Simulation summary

TlF4 [C2/m] / r²SCAN+rVV10 shifted to the HSE06 gap / direct-transition absorption onset at α = 1 × 10⁴ cm⁻¹ 4.85 eV / computed onset–gap separation (E_onset − E_gap) 0.48 eV / direct-transition absorption onset at α = 10 × 10⁴ cm⁻¹ 5.47 eV / α_dir(589 nm) 0.00 per μm / ideal solar cell efficiency for a 0.5 μm thick absorber with direct absorption only 0.0 %
Ba3Zn2Sn2 [C2/m], 119Sn Mössbauer parameters / r²SCAN / tin isomer shift referenced to SnO2 or CaSnO3 2.02 mm/s / QS(Sn) -1.62 mm/s / EFG Vzz (Sn) 18.7 ×10²¹ V/m² / ηQ(Sn) 0.53
Ac4NiRhBr2 [P2/m] / r²SCAN+rVV10 / volume-normalised absorption cross-section of a small spherical particle in water over 400–700 nm 20 μm²/μm³ / volume-normalised absorption cross-section of a small spherical particle in water over 700–1350 nm 7.7 μm²/μm³
NbWIr2 [Pmmm] / r²SCAN / maximum ρλ over the transport axes 7.46 ×10⁻¹⁶ Ω m²